With r²SCAN+D3(BJ), we obtain for K₄ThO₄ (010) [C2/m] (5.6 Å film) a surface ionisation energy of 2.38 eV.
Calculations on infinite-layer SrCuO₂ [P4/mmm] (+1.5% uniaxial strain along [100]) with HSEsol yield a softest optical mode frequency at q = 0 (negative if unstable) of 156.2 cm^-1.
With HSE06 hybrid DFT, we obtain for the O-Li pair (O_N–Li_Al) in 2H-aluminum nitride (remark: shallow levels aren't counted) a maximum stable charge of 1 e and a lowest stable charge state q_min of -1 e.
With r²SCAN with HSE06 band edges, we obtain for a B-site vacancy (V_B) in Al₂Sn(BO₃)₂F₂ [I4₁/amd] (in the growth that favours it most) a defect formation energy at the valence band maximum (q = +2) of 6.59 eV, a defect formation energy at the valence band maximum (q = +1) of 6.12 eV, a defect formation energy at the valence band maximum (q = 0) of 7.55 eV, a defect formation energy at the valence band maximum (q = -1) of 8.07 eV and a defect formation energy at the valence band maximum (q = -3) of 14.07 eV.
With PET-MAD-S 1.6 (machine-learned potential), we obtain for V₁₀Mo (100) [C2/m] (10.6 Å film) a specific surface energy of 2.92 J m⁻².
With GFN1-xTB (tight binding), we obtain for In4P3As [P3m1] (remark: without LO-TO splitting) a top zone-centre optical mode of 346 cm^-1.
With BEEF-vdW, we obtain for KHgPS₄ [I-4] a ΔEf of -0.50 eV atom⁻¹.
Calculations on NaLiBr₂ [I-42d] with r²SCAN+rVV10 yield a minimum Li–Br interatomic distance of 2.52 Å and a minimum Na–Br interatomic distance of 2.81 Å.
With MACE-MPA-0 (machine-learned potential), we obtain for the (10-10) surface of WRu5 [P-62m] (12.2 Å film) a specific surface energy of 3.07 J m⁻².
With r²SCAN+rVV10, we obtain for MgSn5O6 [P4mm] (at 3 GPa) a V/N of 15.9 Å3/atom.
Calculations on hole transport in silver indium telluride [Pna2₁] with r²SCAN + SOC (remark: The undoped crystal's own electrons and holes change the coefficient by 10 μV/K or more up to 10¹⁸ per cm³ at 600 K and up to 10¹⁹ at 900 K, and the second set's often at heavier doping and lower temperature too. Those values, of which some even have their sign reversed, hang on the gap, and on giving electrons and holes the same relaxation time. r2SCAN usually makes a gap too narrow. HSE06 gives these bands a gap of 0.85 eV) yield a thermoelectric power at 300 K and a carrier density of 1e+18 cm⁻³ of 420 uV/K, a thermoelectric power at 300 K and a carrier density of 1e+19 cm⁻³ of 241 uV/K, a thermoelectric power at 300 K and a carrier density of 1e+20 cm⁻³ of 107 uV/K and a thermoelectric power at 300 K and a carrier density of 1e+21 cm⁻³ of 24 uV/K.
Calculations on C₁₁H₁₂N₄O₃S [P-1] with HSE06 hybrid DFT yield a computed energy band gap of 3.52 eV.